Simulation summary

Formula	Space group	Functional	Remark	Result	measured
monoclinic Ti4CN3	P2/c, #13	r2SCAN meta-GGA	-	unscreened Drude plasma energy 5.18 eV; lowest of the three principal unscreened plasma energies 3.25 eV; first (lowest) plasmon energy 2.17 eV; optical transparency window width ΔE above the plasmon 0.00 eV; −ε′/ε″ (633 nm) 1.4; solar absorptance αs (opaque) 36 %	-
tetragonal CuAu6Zn	P4/mmm, #123	r2SCAN meta-GGA	metallic, and in good metals electrons carry most of the heat	B/G 7.41; longitudinal wave speed cL 3.29 km/s; transverse acoustic velocity 1.11 km/s; mean sound speed 1.26 km/s; Debye temperature TD 148 K; minimum lattice contribution to the thermal conductivity 0.48 W/(m K)	-
orthorhombic La4Bi3As	Cmmm, #65	r2SCAN+rVV10	-	enthalpy of formation -1.41 eV atom⁻¹	-
orthorhombic tritin tetraoxide	Pbam, #55	SCAN+rVV10	-	calculated band gap 1.09 eV	Sn3O4 (phase not stated): band gap 2.9 eV (approximate value)